PW91 gives K4SnTe4 in #215 a volume of the conventional unit cell of 385.4 Å³ and a number of atoms in the cell of 9. OFR2 predicts that TiPt5P in #123 has a volume of the conventional unit cell of 105.6 Å³ and a number of atoms in the cell of 7. r²SCAN gives NaZn2GaO4 in #121 a volume of the conventional unit cell of 195.6 Å³ and a number of atoms in the cell of 16. LDA predicts that zinc-blende AlAs in F-43m has a volume of the conventional unit cell of 179.1 Å³ and a number of formula units Z of 4. vdW-DF-C09 gives LuCuSn in #186 a volume of the conventional unit cell of 119.4 Å³, a number of atoms in the cell of 6 and a volume per atom of 19.90 Å³. PBE+U gives Eu2Ru5Ga9 in #139 a volume of the conventional unit cell of 534.4 Å³ and a number of atoms in the cell of 32. optB86b-vdW gives MnCoSe2 in P-4m2 (remark: doubtful) a volume of the conventional unit cell (Z = 1) of 75.28 Å³. GFN1-xTB (tight binding) gives GeSi8C in #8 a volume of the conventional unit cell of 391.6 Å³ and a number of atoms in the cell of 20. PBE predicts that hafnium silicate in #65 has a volume of the conventional unit cell (12 atoms) of 123.0 Å³ and a volume per atom of 10.25 Å³. PBEsol gives matlockite-type BaFI in #129 a volume of the conventional unit cell of 168.0 Å³ and a number of atoms in the cell of 6. r²SCAN+U gives Cu2Zn3(AsO4)4 in P1 a volume of the conventional unit cell (25 atoms) of 310.0 Å³ and a volume per atom of 12.40 Å³. LDA+U predicts that Y2Ni2O5 in #84 has a volume of the conventional unit cell of 193.4 Å³ and a number of formula units Z of 2. r²SCAN gives CsAc2Ag5Sn in #187 a volume of the conventional unit cell of 278.9 Å³ and a number of atoms in the cell of 9. PBE+D3(BJ) predicts that Janus PtSSe has a volume of the conventional unit cell of 55.13 Å³ and a number of formula units Z of 1. r²SCAN gives Zr3Pb2N2 in #166 a volume of the conventional unit cell (hexagonal axes, Z = 3) of 399.8 Å³. PET-MAD-S 1.6 (machine-learned potential) predicts that rock-salt strontium sulfide in #225 has a volume of the conventional unit cell (8 atoms) of 221.2 Å³ and a volume per atom of 27.65 Å³.